DFT results

Task: estimate the SevenNet-l3i5 (machine-learned potential) result for InAlCu$_2$O$_4$ in P2/m, no. 10.
Answer: conventional cell volume (8 atoms) 97.09 Å³

Q: What does r2SCAN+U give for NpPbNa$_2$F$_8$ in Pmmm, no. 47?
A: The conventional cell volume (Z = 1) is 178.4 Å³.

Task: estimate the r2SCAN result for ZnMg$_3$O$_4$ in C2/m, no. 12.
Answer: conventional cell volume 149.9 Å³, number of formula units Z 2 and volume per atom 9.367 Å³

Task: estimate the vdW-DF-C09 result for GaSF in P3m1.
Answer: conventional cell volume (Z = 1) 57.57 Å³

Q: What does r2SCAN+U give for oxovanadium(IV) sulfate in P4, no. 75?
A: The conventional cell volume (14 atoms) is 156.4 Å³.

Task: estimate the rev-vdW-DF2 result for PrBr3 in Cmcm.
Answer: conventional cell volume 475.6 Å³ and number of atoms in the cell 16

Q: What does r2SCAN give for Au$_2$Pd$_3$Ca in P6/mmm, no. 191?
A: The conventional cell volume is 113.7 Å³, the number of atoms in the cell is 6 and the volume per atom is 18.95 Å³.

Task: estimate the PET-MAD-S 1.6 (machine-learned potential) result for InCuPd$_4$ in C2/m, no. 12.
Answer: conventional cell volume 182.2 Å³ and number of formula units Z 2

Q: What does PBEsol give for rubidium dichloroiodate in R-3m, no. 166?
A: The conventional cell volume (hexagonal axes) is 389.0 Å³ and the number of atoms in the cell is 12.

Task: estimate the r2SCAN result for Zr2HfWN4 in C2/m.
Answer: conventional cell volume 183.2 Å³, number of formula units Z 2 and volume per atom 11.45 Å³

Task: estimate the MACE-MPA-0 (machine-learned potential) result for Y2HfScZn12 in P-6m2.
Answer: conventional cell volume 280.0 Å³ and number of formula units Z 1

Q: What does PBEsol give for ZnO in F-43m?
A: The conventional cell volume is 94.73 Å³, the number of formula units Z is 4 and the volume per atom is 11.84 Å³.

Task: estimate the PBEsol result for cubic sodium chlorate.
Answer: conventional cell volume 285.0 Å³, number of atoms in the cell 20 and volume per atom 14.25 Å³

Task: estimate the r2SCAN result for IrLuSi$_3$ in I4mm, no. 107.
Answer: conventional cell volume (Z = 2) 166.5 Å³ and volume per atom 16.65 Å³

Task: estimate the r2SCAN result for SnPd$_6$Zr in Fm-3m, no. 225.
Answer: conventional cell volume 511.7 Å³ and number of atoms in the cell 32

Task: estimate the PBEsol result for anhydrous magnesium sulfate in F-43m, no. 216.
Answer: conventional cell volume 476.2 Å³ and number of atoms in the cell 24

Task: estimate the r2SCAN result for AlMg$_2$CuS$_4$ in Pmn2$_1$, no. 31.
Answer: conventional cell volume (16 atoms) 328.2 Å³

Task: estimate the PET-OMAD-S (machine-learned potential) result for AlAg$_2$Au$_5$ in Pbam, no. 55.
Answer: conventional cell volume (16 atoms) 265.7 Å³

Q: What does r2SCAN give for PbAgNaSe$_2$ in P2/c, no. 13?
A: The conventional cell volume (Z = 2) is 275.3 Å³.

Task: estimate the SevenNet-0 (machine-learned potential) result for Ta3Mn3Ir3Al2Tl in Imm2.
Answer: conventional cell volume 365.9 Å³ and number of formula units Z 2

Task: estimate the PET-OMat-S (machine-learned potential) result for Nb$_2$CSn MAX phase in P6$_3$/mmc, no. 194.
Answer: conventional cell volume 128.7 Å³, number of atoms in the cell 8 and volume per atom 16.08 Å³

Q: What does r2SCAN give for TaRbB$_2$O$_6$ in Cm, no. 8?
A: The conventional cell volume is 284.2 Å³ and the number of atoms in the cell is 20.

Task: estimate the r2SCAN result for CaRh2Al in P4/mmm.
Answer: conventional cell volume 64.68 Å³, number of atoms in the cell 4 and volume per atom 16.17 Å³

Q: What does PBE+D3(BJ) give for CuO2 in Cmcm?
A: The conventional cell volume is 116.0 Å³ and the number of formula units Z is 4.